Simulation summary

Compound & Space group & Functional & 450 nm reflectance [%] & 550 nm reflectance [%] & 633 nm reflectance [%] & 650 nm reflectance [%] \\
\hline
Pt3BiO6 & No. 65 & DFT (r2SCAN) & 34 & 30 & 32 & 31 \\
Y6AsS5 & No. 12 & DFT (r2SCAN) & 5 & 59 & 81 & 83 \\
Ga3RhSc8 & No. 186 & DFT (r2SCAN) & 46 & 53 & 52 & 53 \\
Pb3Zr5S & No. 193 & DFT (r2SCAN) & 45 & 46 & 48 & 48 \\
Sc6GeS4 & No. 63 & DFT (r2SCAN) & 38 & 36 & 54 & 56 \\
AgSe & No. 15 & DFT (r2SCAN) & 45 & 57 & 58 & 59 \\
TaPbS2 & No. 194 & DFT (r2SCAN) & 38 & 37 & 35 & 35 \\
MgAu6Zn6 & P6/mmm & DFT (r2SCAN) & 72 & 76 & 77 & 77 \\
ZrTi2C3 & P-3m1 & DFT (r2SCAN) & 43 & 45 & 46 & 47 \\
VPtS2 & No. 194 & DFT (r2SCAN) & 47 & 44 & 46 & 46 \\
IrYSi2 & No. 71 & DFT (r2SCAN) & 37 & 44 & 42 & 42 \\
Ba2InSn2 & C2/m & DFT (r2SCAN) & 54 & 52 & 49 & 49 \\
RuMoV2 & No. 225 & DFT (r2SCAN) & 63 & 63 & 61 & 60 \\
Cu2IrMg3 & No. 164 & DFT (r2SCAN) & 64 & 67 & 71 & 72 \\
Pt2NiMo & No. 59 & DFT (r2SCAN) & 66 & 67 & 65 & 64 \\
Pt2Li5Si & No. 115 & DFT (r2SCAN) & 47 & 61 & 71 & 72 \\